{"formula": "La5Sn2Sb2", "sg": "Cmce", "xc": "r2SCAN+rVV10", "avg. Bader vol. (La) [Å³]": 26.0, "avg. Bader vol. (Sn) [Å³]": 39.0, "avg. Bader vol. (Sb) [Å³]": 44.4}
{"formula": "CdCu2ZnO4", "sg": "Pmm2", "case": "on the lattice of MgCu2ZnO4", "xc": "rev-vdW-DF2", "D(E) averaged from about 0.2 eV below to about 0.2 eV above EF [states/eV per atom]": 0.363}
{"formula": "NiRhPdSn", "sg": "I-4m2", "xc": "r2SCAN", "bare plasma frequency ωpl [eV]": 3.28, "rms band velocity at the Fermi level [×10⁵ m/s]": 3.13, "λ × ρ0 [×10⁻¹⁶ Ω m²]": 18.1, "minimum plasma energy ħω_p [eV]": 3.04, "ωp,max [eV]": 3.73, "ρλ along the most favorable axis [×10⁻¹⁶ Ω m²]": 15.1}
{"formula": "CsLiCu2Cl4", "sg": "I222", "xc": "r2SCAN+rVV10", "nearest-neighbour Cu–Cl distance [Å]": 2.13, "nearest-neighbour Li–Cl distance [Å]": 2.37, "nearest-neighbour Cs–Cl distance [Å]": 3.46}
{"formula": "VB3", "sg": "P63/mmc", "xc": "r2SCAN", "bulk modulus B [GPa]": 277}
{"formula": "KCdCl3 (potassium cadmium trichloride)", "sg": "Pnma", "case": "holes", "xc": "HSE06 + spin-orbit coupling", "Seebeck coefficient S at T = 300 K and doping concentration 1e+18 cm⁻³ [μV/K]": 728, "Seebeck coefficient S at T = 300 K and doping concentration 1e+19 cm⁻³ [μV/K]": 530, "Seebeck coefficient S at T = 300 K and doping concentration 1e+20 cm⁻³ [μV/K]": 334, "Seebeck coefficient S at T = 300 K and doping concentration 1e+21 cm⁻³ [μV/K]": 147}
{"formula": "ordered inverse spinel magnesium orthotitanate", "case": "at 600 K", "xc": "r2SCAN", "lattice contribution to the thermal conductivity [W/(m K)]": 6.2, "lattice thermal conductivity without isotope scattering [W/(m K)]": 6.2, "phonon thermal conductivity for a grain size of 100 nm [W/(m K)]": 4.4, "phonon thermal diffusivity Dph [mm²/s]": 1.7, "CV/V [MJ/(m³ K)]": 3.54, "anharmonic phonon linewidth as a percentage of phonon frequency (weighted by heat capacity)": 4.0}
{"formula": "ZnIn2Se4 (zinc indium selenide)", "sg": "P-42m", "xc": "r2SCAN+rVV10 and r2SCAN", "remark": "signs depend on the cell's orientation", "piezoelectric matrix element d14 (strain-charge form) [pC/N]": 7.9, "piezoelectric matrix element d36 (strain-charge form) [pC/N]": 7.2}
{"formula": "K3LuF6", "sg": "C2/m", "xc": "r2SCAN", "enthalpy of formation [eV/atom]": -3.55}
{"formula": "ScZrS3", "sg": "P-6c2", "xc": "AM05", "remark": "doubtful: it includes the strain energy of another functional's geometry", "enthalpy of formation [eV/atom]": -1.68}
{"formula": "CoMn2S4", "sg": "C2/m", "case": "at 300 K", "xc": "r2SCAN", "phonon frequency below which 50% of the heat is carried [1/cm]": 62, "phonon frequency below which 90% of the heat is carried [1/cm]": 209}
{"formula": "orthorhombic indium tungstate", "xc": "r2SCAN", "Δa/a (%) per 1% ΔV/V": 0.59, "percent change in lattice parameter b per 1% change in volume": 0.16, "linear strain along c (%) per 1% increase in volume": 0.25}